Task: estimate the r2SCAN+rVV10 result for Sr3PbCl8 (space group I4/mmm).
Answer: ΔE_hull 14 meV/atom, cohesive energy 4.17 eV/atom, density 3.73 g/cm³ and DFT+SOC formation energy -2.523 eV/atom

Q: What does r2SCAN+rVV10 give for BaMgBiH (space group P3m1, #156)?
A: The ΔE_hull is 0.0 meV/atom, the cohesive energy is 3.04 eV/atom, the density is 5.85 g/cm³ and the DFT+SOC formation energy is -0.795 eV/atom.

Q: What does r2SCAN give for Mg3Al2N4 (space group C2/c, #15)?
A: The ΔE_hull is 97 meV/atom, the cohesive energy is 4.64 eV/atom and the density is 3.13 g/cm³.
As measured, Mg3Al2N4 (hexagonal) has a density of 3.05 g/cm³.

Q: What does r2SCAN+rVV10 give for Mg3Ga2Br8 (space group C2/m, #12)?
A: The ΔE_hull is 84 meV/atom, the cohesive energy is 3.09 eV/atom and the density is 3.71 g/cm³.

Q: What does r2SCAN give for Ba4Sr5Ir (space group I4/mmm)?
A: The ΔE_hull is 36 meV/atom, the cohesive energy is 2.51 eV/atom, the density is 3.60 g/cm³ and the DFT+SOC formation energy is -0.074 eV/atom.

Q: What does r2SCAN+rVV10 give for RbCuInBr6 (space group P1)?
A: The ΔE_hull is 49 meV/atom, the cohesive energy is 2.84 eV/atom and the density is 4.24 g/cm³.

Task: estimate the r2SCAN result for TlCr2RhO8 (space group P-3m1, #164).
Answer: ΔE_hull 33 meV/atom, cohesive energy 4.63 eV/atom, density 4.72 g/cm³ and DFT+SOC formation energy -1.509 eV/atom

Q: What does r2SCAN give for Li2BeSiS4 (space group I-4, #82)?
A: The ΔE_hull is 0.0 meV/atom, the cohesive energy is 4.15 eV/atom and the density is 2.09 g/cm³.

Q: What does r2SCAN+rVV10 give for Sr4SbSe2Cl (space group I4/mmm, #139)?
A: The ΔE_hull is 52 meV/atom, the cohesive energy is 4.27 eV/atom, the density is 4.32 g/cm³ and the DFT+SOC formation energy is -2.113 eV/atom.

Task: estimate the r2SCAN+rVV10 result for KAuS3 (space group C2/c).
Answer: ΔE_hull 52 meV/atom, cohesive energy 3.30 eV/atom, density 4.30 g/cm³ and DFT+SOC formation energy -0.499 eV/atom

Task: estimate the r2SCAN+U result for TiVF6 (space group Fm-3m).
Answer: ΔE_hull 0.0 meV/atom and density 2.95 g/cm³

Q: What does r2SCAN+rVV10 give for Tl4Np3PuTe8 (space group R-3m, #166)?
A: The ΔE_hull is 0.0 meV/atom, the cohesive energy is 4.02 eV/atom, the density is 8.11 g/cm³ and the DFT+SOC formation energy is -0.942 eV/atom.

Q: What does r2SCAN+U+rVV10 give for NaBiMnCl6 (space group P-31c)?
A: The ΔE_hull is 0.0 meV/atom, the density is 3.55 g/cm³ and the DFT+SOC formation energy is -1.471 eV/atom.

Q: What does r2SCAN+rVV10 give for FeS (space group Cmme, #67)?
A: The ΔE_hull is 0.0 meV/atom, the cohesive energy is 4.53 eV/atom and the density is 3.98 g/cm³.
Experiment gives FeS (phase not stated) a cohesive energy of 792 kJ/mol, or 4.1 eV per atom (heats of formation). Experiment gives FeS (troilite, P-62c) a density of 4.84 g/cm³ (X-ray density).

Task: estimate the r2SCAN+U result for NiMoF6 (space group R-3).
Answer: ΔE_hull 0.0 meV/atom and density 4.33 g/cm³

Q: What does r2SCAN+rVV10 give for RbLiYI5 (space group C2/c, #15)?
A: The ΔE_hull is 38 meV/atom, the cohesive energy is 3.31 eV/atom, the density is 4.02 g/cm³ and the DFT+SOC formation energy is -1.539 eV/atom.

Q: What does r2SCAN give for Na3EuF7 (space group Cm, #8)?
A: The ΔE_hull is 34 meV/atom, the cohesive energy is 4.10 eV/atom and the density is 3.73 g/cm³.

Task: estimate the r2SCAN+rVV10 result for Rb4LaY3Te8 (space group R-3m, #166).
Answer: ΔE_hull 5 meV/atom, cohesive energy 4.21 eV/atom, density 4.86 g/cm³ and DFT+SOC formation energy -1.668 eV/atom

Q: What does r2SCAN+rVV10 give for C4H2KN3O (space group P21/c, #14)?
A: The ΔE_hull is 193 meV/atom, the cohesive energy is 5.22 eV/atom and the density is 1.68 g/cm³.

Task: estimate the r2SCAN+rVV10 result for Zr3Sn2S8 (space group C2/m, #12).
Answer: ΔE_hull 64 meV/atom, cohesive energy 5.16 eV/atom, density 4.02 g/cm³ and DFT+SOC formation energy -1.347 eV/atom

Task: estimate the r2SCAN+U result for Fr2PuO3 (space group Cmc21).
Answer: ΔE_hull 0.0 meV/atom and density 8.16 g/cm³

Task: estimate the r2SCAN result for Y2CS (space group R3m, #160).
Answer: ΔE_hull 90 meV/atom, cohesive energy 6.15 eV/atom and density 4.81 g/cm³

Q: What does r2SCAN give for Pr6MoO12 (space group R-3, #148) (remark: 4f levels left out)?
A: The ΔE_hull is 14 meV/atom and the density is 6.35 g/cm³.

Task: estimate the r2SCAN+rVV10 result for C9H7ClN2O2 (space group P-1, #2).
Answer: ΔE_hull 522 meV/atom, cohesive energy 4.85 eV/atom and density 1.58 g/cm³